r2SCAN meta-GGA run on intermetallic Fe2RuIr9 (P4/mmm, no. 123) finished: energy above the convex hull = 7 meV atom⁻¹, atomisation energy per atom = 6.73 eV/atom, N(EF) = 0.77 per eV per atom, bare electronic specific heat coefficient γ = 21.7 mJ/(mol K²), ρ_calc = 19.37 g/cm3, formation energy with SOC = -0.087 eV/atom
r2SCAN meta-GGA run on Nb2NiS5 (C2/m) finished: energy above the convex hull = 45 meV atom⁻¹, atomisation energy per atom = 5.06 eV/atom, N(EF) = 0.36 per eV per atom, bare electronic specific heat coefficient γ = 6.72 mJ/(mol K²), ρ_calc = 4.60 g/cm3
r2SCAN meta-GGA run on La6Co2Ge (lanthanum cobalt germanide) (Immm, no. 71) finished: energy above the convex hull = 76 meV atom⁻¹, atomisation energy per atom = 4.33 eV/atom, N(EF) = 0.48 per eV per atom, bare electronic specific heat coefficient γ = 10.17 mJ/(mol K²), ρ_calc = 6.77 g/cm3
r2SCAN meta-GGA run on Gd3Ni8Al (P63/mmc) finished: energy above the convex hull = 49 meV atom⁻¹, atomisation energy per atom = 4.76 eV/atom, N(EF) = 0.77 per eV per atom, bare electronic specific heat coefficient γ = 21.7 mJ/(mol K²), ρ_calc = 9.12 g/cm3
r2SCAN meta-GGA run on Ag9ZnAl2 (P4/mmm) finished: energy above the convex hull = 44 meV atom⁻¹, atomisation energy per atom = 2.89 eV/atom, N(EF) = 0.28 per eV per atom, bare electronic specific heat coefficient γ = 7.9 mJ/(mol K²), ρ_calc = 9.09 g/cm3
r2SCAN meta-GGA run on Sr2YScS4 (strontium yttrium scandium sulfide) (P2/m, no. 10) finished: energy above the convex hull = 67 meV atom⁻¹, atomisation energy per atom = 5.21 eV/atom, N(EF) = 0.40 per eV per atom, bare electronic specific heat coefficient γ = 7.52 mJ/(mol K²), ρ_calc = 3.97 g/cm3
r2SCAN meta-GGA run on Y7PS5 (C2/m) finished: energy above the convex hull = 54 meV atom⁻¹, atomisation energy per atom = 5.62 eV/atom, N(EF) = 0.45 per eV per atom, bare electronic specific heat coefficient γ = 13.8 mJ/(mol K²), ρ_calc = 4.68 g/cm3
r2SCAN meta-GGA run on Y2RuAg2 (I4/mmm) finished: energy above the convex hull = 0.0 meV atom⁻¹, atomisation energy per atom = 4.41 eV/atom, N(EF) = 0.40 per eV per atom, bare electronic specific heat coefficient γ = 4.75 mJ/(mol K²), ρ_calc = 7.98 g/cm3
r2SCAN+rVV10 run on Ba8BiP4 (barium bismuth phosphide) (C2/m, no. 12) finished: energy above the convex hull = 113 meV atom⁻¹, atomisation energy per atom = 3.77 eV/atom, N(EF) = 0.18 per eV per atom, bare electronic specific heat coefficient γ = 5.3 mJ/(mol K²), ρ_calc = 3.80 g/cm3, formation energy with SOC = -1.115 eV/atom
r2SCAN meta-GGA run on LaNiSi3 (I4mm) finished: energy above the convex hull = 1 meV atom⁻¹, atomisation energy per atom = 5.18 eV/atom, N(EF) = 0.21 per eV per atom, bare electronic specific heat coefficient γ = 2.45 mJ/(mol K²), ρ_calc = 5.52 g/cm3
r2SCAN meta-GGA run on intermetallic Mg4ZnIn3 (P4/mmm, no. 123) finished: energy above the convex hull = 29 meV atom⁻¹, atomisation energy per atom = 2.05 eV/atom, N(EF) = 0.34 per eV per atom, bare electronic specific heat coefficient γ = 6.40 mJ/(mol K²), ρ_calc = 4.92 g/cm3
r2SCAN meta-GGA run on intermetallic LaIr3Al2 (P6/mmm, no. 191) finished: energy above the convex hull = 40 meV atom⁻¹, atomisation energy per atom = 6.33 eV/atom, N(EF) = 0.58 per eV per atom, bare electronic specific heat coefficient γ = 8.22 mJ/(mol K²), ρ_calc = 12.14 g/cm3, formation energy with SOC = -0.905 eV/atom
r2SCAN meta-GGA run on intermetallic Ca2La2Mg3 (Cmmm, no. 65) finished: energy above the convex hull = 53 meV atom⁻¹, atomisation energy per atom = 2.50 eV/atom, N(EF) = 0.66 per eV per atom, bare electronic specific heat coefficient γ = 10.92 mJ/(mol K²), ρ_calc = 2.99 g/cm3
r2SCAN meta-GGA run on intermetallic Mg5Rh2Ir (I4/mmm, no. 139) finished: energy above the convex hull = 59 meV atom⁻¹, atomisation energy per atom = 3.68 eV/atom, N(EF) = 0.34 per eV per atom, bare electronic specific heat coefficient γ = 6.40 mJ/(mol K²), ρ_calc = 6.89 g/cm3, formation energy with SOC = -0.354 eV/atom
r2SCAN meta-GGA run on Sc2TiSi2 (scandium titanium silicide) (P4/mbm, no. 127) finished: energy above the convex hull = 62 meV atom⁻¹, atomisation energy per atom = 5.18 eV/atom, N(EF) = 0.42 per eV per atom, bare electronic specific heat coefficient γ = 4.95 mJ/(mol K²), ρ_calc = 3.54 g/cm3
r2SCAN+rVV10 run on OsCl6 (osmium chloride) (P-31m, no. 162) finished: energy above the convex hull = 25 meV atom⁻¹, atomisation energy per atom = 2.94 eV/atom, N(EF) = 0.43 per eV per atom, bare electronic specific heat coefficient γ = 7.14 mJ/(mol K²), ρ_calc = 4.09 g/cm3, formation energy with SOC = -0.587 eV/atom
r2SCAN meta-GGA run on Y3MgAgAu2Ga2 (Amm2) finished: energy above the convex hull = 41 meV atom⁻¹, atomisation energy per atom = 3.98 eV/atom, N(EF) = 0.50 per eV per atom, bare electronic specific heat coefficient γ = 10.53 mJ/(mol K²), ρ_calc = 8.04 g/cm3, formation energy with SOC = -0.724 eV/atom
r2SCAN meta-GGA run on VCr6Mn2 (C2/m) finished: energy above the convex hull = 273 meV atom⁻¹, atomisation energy per atom = 3.34 eV/atom, N(EF) = 0.62 per eV per atom, bare electronic specific heat coefficient γ = 13.14 mJ/(mol K²), ρ_calc = 6.63 g/cm3
r2SCAN+rVV10 run on V3InSb5 (vanadium indium antimonide) (P6/mmm, no. 191) finished: energy above the convex hull = 153 meV atom⁻¹, atomisation energy per atom = 3.58 eV/atom, N(EF) = 0.53 per eV per atom, bare electronic specific heat coefficient γ = 11.25 mJ/(mol K²), ρ_calc = 6.68 g/cm3, formation energy with SOC = -0.090 eV/atom
r2SCAN meta-GGA run on intermetallic HfPd2Pt5 (Fmmm, no. 69) finished: energy above the convex hull = 29 meV atom⁻¹, atomisation energy per atom = 5.94 eV/atom, N(EF) = 0.87 per eV per atom, bare electronic specific heat coefficient γ = 16.32 mJ/(mol K²), ρ_calc = 18.16 g/cm3, formation energy with SOC = -0.558 eV/atom
r2SCAN meta-GGA run on Pa2Os3Si (R-3m) finished: energy above the convex hull = 22 meV atom⁻¹, atomisation energy per atom = 7.52 eV/atom, N(EF) = 1.00 per eV per atom, bare electronic specific heat coefficient γ = 14.10 mJ/(mol K²), ρ_calc = 16.9 g/cm3, formation energy with SOC = -0.585 eV/atom
r2SCAN meta-GGA run on LaNi3Si (lanthanum nickel silicide) (P4mm, no. 99) finished: energy above the convex hull = 64 meV atom⁻¹, atomisation energy per atom = 5.01 eV/atom, N(EF) = 0.62 per eV per atom, bare electronic specific heat coefficient γ = 7.35 mJ/(mol K²), ρ_calc = 7.23 g/cm3
r2SCAN+rVV10 run on MnHf8Te6 (manganese hafnium telluride) (Pmmn, no. 59) finished: energy above the convex hull = 12 meV atom⁻¹, atomisation energy per atom = 5.49 eV/atom, N(EF) = 0.45 per eV per atom, bare electronic specific heat coefficient γ = 15.9 mJ/(mol K²), ρ_calc = 10.05 g/cm3, formation energy with SOC = -0.686 eV/atom
r2SCAN meta-GGA run on Sc3Zr3CuTe2 (scandium zirconium copper telluride) (P-62m, no. 189) finished: energy above the convex hull = 44 meV atom⁻¹, atomisation energy per atom = 4.79 eV/atom, N(EF) = 0.62 per eV per atom, bare electronic specific heat coefficient γ = 13.05 mJ/(mol K²), ρ_calc = 6.30 g/cm3, formation energy with SOC = -0.609 eV/atom
r2SCAN meta-GGA run on intermetallic Y2RhPtIn4 (Amm2, no. 38) finished: energy above the convex hull = 17 meV atom⁻¹, atomisation energy per atom = 4.43 eV/atom, N(EF) = 0.52 per eV per atom, bare electronic specific heat coefficient γ = 9.84 mJ/(mol K²), ρ_calc = 8.88 g/cm3, formation energy with SOC = -0.805 eV/atom
r2SCAN meta-GGA run on intermetallic YScCu2 (Amm2, no. 38) finished: energy above the convex hull = 46 meV atom⁻¹, atomisation energy per atom = 4.19 eV/atom, N(EF) = 0.87 per eV per atom, bare electronic specific heat coefficient γ = 8.20 mJ/(mol K²), ρ_calc = 5.53 g/cm3
r2SCAN meta-GGA run on LaIrC (P42/mmc) finished: energy above the convex hull = 0.0 meV atom⁻¹, atomisation energy per atom = 6.79 eV/atom, N(EF) = 0.35 per eV per atom, bare electronic specific heat coefficient γ = 2.49 mJ/(mol K²), ρ_calc = 9.94 g/cm3, formation energy with SOC = -0.559 eV/atom
r2SCAN meta-GGA run on La4Ir2Sn3Ge2 (lanthanum iridium tin germanide) (C2/m, no. 12) finished: energy above the convex hull = 54 meV atom⁻¹, atomisation energy per atom = 5.17 eV/atom, N(EF) = 0.60 per eV per atom, bare electronic specific heat coefficient γ = 15.5 mJ/(mol K²), ρ_calc = 8.46 g/cm3, formation energy with SOC = -0.847 eV/atom
r2SCAN meta-GGA run on AlC2SbV4 (P-6m2, no. 187) finished: energy above the convex hull = 129 meV atom⁻¹, atomisation energy per atom = 5.42 eV/atom, N(EF) = 0.58 per eV per atom, bare electronic specific heat coefficient γ = 10.96 mJ/(mol K²), ρ_calc = 6.13 g/cm3, formation energy with SOC = -0.411 eV/atom
r2SCAN meta-GGA run on intermetallic Rh2AuGa (P4/mmm, no. 123) finished: energy above the convex hull = 65 meV atom⁻¹, atomisation energy per atom = 4.59 eV/atom, N(EF) = 0.69 per eV per atom, bare electronic specific heat coefficient γ = 6.52 mJ/(mol K²), ρ_calc = 13.38 g/cm3, formation energy with SOC = -0.309 eV/atom
r2SCAN meta-GGA run on intermetallic Fe13Co3 (Amm2, no. 38) finished: energy above the convex hull = 13 meV atom⁻¹, atomisation energy per atom = 4.77 eV/atom, N(EF) = 0.45 per eV per atom, bare electronic specific heat coefficient γ = 16.8 mJ/(mol K²), ρ_calc = 8.13 g/cm3
r2SCAN meta-GGA run on Ho2Au2In (P4/mbm) (remark: 4f levels left out) finished: energy above the convex hull = 0.0 meV atom⁻¹, N(EF) = 0.58 per eV per atom, bare electronic specific heat coefficient γ = 6.90 mJ/(mol K²), ρ_calc = 12.18 g/cm3, formation energy with SOC = -0.940 eV/atom